formula; space group; method; result
monoclinic Ca₄GeBi; C2/c, No. 15; r2SCAN; "convex hull distance ΔE_hull 98 meV/atom; E_coh 3.15 eV/atom; DOS at E_F 0.22 per eV per atom; band value of the electronic specific heat coefficient 3.12 mJ/(mol K²); ρ_calc 3.78 g/cm³; ΔH_f (incl. SOC) -0.718 eV/atom"
Sc2InSi2; P4/mbm; r2SCAN; "convex hull distance ΔE_hull 61 meV/atom; E_coh 4.59 eV/atom; DOS at E_F 0.32 per eV per atom; band value of the electronic specific heat coefficient 3.80 mJ/(mol K²); ρ_calc 4.64 g/cm³"
ScRh4Si2; Pnma; r2SCAN; "convex hull distance ΔE_hull 0.0 meV/atom; E_coh 6.05 eV/atom; DOS at E_F 0.39 per eV per atom; band value of the electronic specific heat coefficient 6.44 mJ/(mol K²); ρ_calc 8.66 g/cm³"
Ta4NiSi; P4/mcc; r2SCAN; "convex hull distance ΔE_hull 53 meV/atom; E_coh 7.30 eV/atom; DOS at E_F 0.69 per eV per atom; band value of the electronic specific heat coefficient 9.78 mJ/(mol K²); ρ_calc 14.23 g/cm³; ΔH_f (incl. SOC) -0.453 eV/atom"
triclinic Pd₁₂Te; P1̄, No. 2; r2SCAN; "convex hull distance ΔE_hull 17 meV/atom; E_coh 4.04 eV/atom; DOS at E_F 1.09 per eV per atom; band value of the electronic specific heat coefficient 33.3 mJ/(mol K²); ρ_calc 11.59 g/cm³; ΔH_f (incl. SOC) -0.076 eV/atom"
hexagonal Ga₂Ni₃Sc; P6/mmm, No. 191; r2SCAN; "convex hull distance ΔE_hull 53 meV/atom; E_coh 4.45 eV/atom; DOS at E_F 0.48 per eV per atom; band value of the electronic specific heat coefficient 6.78 mJ/(mol K²); ρ_calc 7.22 g/cm³"
rhombohedral RuFe₃Sc₂; R3̄m, No. 166; r2SCAN; "convex hull distance ΔE_hull 1 meV/atom; E_coh 5.00 eV/atom; DOS at E_F 0.51 per eV per atom; band value of the electronic specific heat coefficient 7.14 mJ/(mol K²); ρ_calc 6.55 g/cm³"
orthorhombic Pd₇Sc₄Si₂; Pbam, No. 55; r2SCAN; "convex hull distance ΔE_hull 9 meV/atom; E_coh 5.11 eV/atom; DOS at E_F 0.44 per eV per atom; band value of the electronic specific heat coefficient 13.4 mJ/(mol K²); ρ_calc 7.70 g/cm³"
monoclinic SnZnAu₆Ba₂; C2/m, No. 12; r2SCAN; "convex hull distance ΔE_hull 74 meV/atom; E_coh 3.47 eV/atom; DOS at E_F 0.31 per eV per atom; band value of the electronic specific heat coefficient 7.2 mJ/(mol K²); ρ_calc 10.52 g/cm³; ΔH_f (incl. SOC) -0.527 eV/atom"
monoclinic Ta₄AgS₈; Pm, No. 6; r2SCAN+rVV10; "convex hull distance ΔE_hull 7 meV/atom; E_coh 5.83 eV/atom; DOS at E_F 0.37 per eV per atom; band value of the electronic specific heat coefficient 11.4 mJ/(mol K²); ρ_calc 7.11 g/cm³; ΔH_f (incl. SOC) -1.119 eV/atom"
orthorhombic Au₃MgBa₄; Pmm2, No. 25; r2SCAN; "convex hull distance ΔE_hull 46 meV/atom; E_coh 3.10 eV/atom; DOS at E_F 0.72 per eV per atom; band value of the electronic specific heat coefficient 13.60 mJ/(mol K²); ρ_calc 6.70 g/cm³; ΔH_f (incl. SOC) -0.582 eV/atom"
Ba2Ga2Sn; C2/m; r2SCAN; "convex hull distance ΔE_hull 103 meV/atom; E_coh 3.19 eV/atom; DOS at E_F 0.41 per eV per atom; band value of the electronic specific heat coefficient 4.85 mJ/(mol K²); ρ_calc 5.27 g/cm³; ΔH_f (incl. SOC) -0.589 eV/atom"
tetragonal Pt₅MgAs; P4/mmm, No. 123; r2SCAN; "convex hull distance ΔE_hull 0.0 meV/atom; E_coh 5.24 eV/atom; DOS at E_F 0.39 per eV per atom; band value of the electronic specific heat coefficient 6.37 mJ/(mol K²); ρ_calc 16.07 g/cm³; ΔH_f (incl. SOC) -0.488 eV/atom"
tetragonal Pd₉Zr₂Y; P4/mmm, No. 123; r2SCAN; "convex hull distance ΔE_hull 0.0 meV/atom; E_coh 5.24 eV/atom; DOS at E_F 0.11 per eV per atom; band value of the electronic specific heat coefficient 3.1 mJ/(mol K²); ρ_calc 10.41 g/cm³"
La2YRh4Sn3; P-4m2; r2SCAN; "convex hull distance ΔE_hull 52 meV/atom; E_coh 5.19 eV/atom; DOS at E_F 0.60 per eV per atom; band value of the electronic specific heat coefficient 14.1 mJ/(mol K²); ρ_calc 8.39 g/cm³; ΔH_f (incl. SOC) -0.838 eV/atom"
orthorhombic ZrLaS₃; Pnma, No. 62; r2SCAN; "convex hull distance ΔE_hull 53 meV/atom; E_coh 5.85 eV/atom; DOS at E_F 0.30 per eV per atom; band value of the electronic specific heat coefficient 3.50 mJ/(mol K²); ρ_calc 4.98 g/cm³"